Computed values

When a vanadium atom occupying a Li lattice site in triclinic Cs3LiTi7O16 (space group P1) is calculated with r2SCAN with HSE06 band edges (remark: further charges may be stable), the zero-phonon line energy E_ZPL for capture of an electron by the defect with charge +4 is 2.44 eV, the Franck-Condon shift d_FC for capture of an electron by a center of charge +4 is 0.93 eV, the mean phonon energy ħω for electron capture at q = +4 is 73 meV, the S (Huang–Rhys, lower bound) for e⁻ capture at q = +4 is 12.7 and the photoluminescence peak energy for radiative recombination of a conduction-band electron with the defect in charge state +4 is 1.51 eV.